First-principles data

Compound  Symmetry  Case  Method  Remark  Result
monoclinic HfO2  P2_1/c, monoclinic  O-site C neighboring O-site S  HSE06  C_O–S_O(+6) may not be converged; C_O–S_O(+4) may not be converged; a level of C_O–S_O may be missing  transition level ε(+4/+6) measured from the VBM 2.26 eV; transition level ε(+4/+6) measured down from the CBM 3.42 eV
MgCd3Te4  I-42m  interstitial Cd  r²SCAN+rVV10 with HSE06 band edges  further charges may be stable  transition level ε(+1/+2) measured from the VBM 1.44 eV; transition level ε(+1/+2) measured down from the CBM 0.57 eV; transition level ε(0/+1) measured from the VBM 1.64 eV; transition level ε(0/+1) measured down from the CBM 0.37 eV
Ruddlesden-Popper Sr2SnO4  I4/mmm  Sn on Sr's site  HSE06  further charges may be stable  transition level ε(0/+2) measured from the VBM 2.26 eV; transition level ε(0/+2) measured down from the CBM 2.24 eV
BaZn(BO3)F  P-6  Cl on O's site  DD-RSH-CAM  -  transition level ε(0/+1) measured from the VBM 6.43 eV; transition level ε(0/+1) measured down from the CBM 1.32 eV; transition level ε(-1/0) measured from the VBM 6.56 eV; transition level ε(-1/0) measured down from the CBM 1.19 eV
Na2CaP2S6·8H2O  C2/c, monoclinic  O-site F  HSE06  -  transition level ε(-1/+1) measured from the VBM 2.27 eV; transition level ε(-1/+1) measured down from the CBM 2.21 eV
rutile GeO2  P4_2/mnm, tetragonal  O-site F neighboring an O vacancy  r2SCAN  -  transition level ε(+1/+3) measured from the VBM 1.16 eV; transition level ε(0/+1) measured from the VBM 2.75 eV
K3BAs2  C2/c, monoclinic  B-on-As antisite defect  HSE06  -  transition level ε(-1/0) measured from the VBM 1.52 eV; transition level ε(-1/0) measured down from the CBM 0.58 eV
Sc2GeTe4  C2/m, monoclinic  Sc-on-Ge antisite defect  HSE06  -  transition level ε(0/+1) measured from the VBM 0.80 eV; transition level ε(0/+1) measured down from the CBM 0.00 eV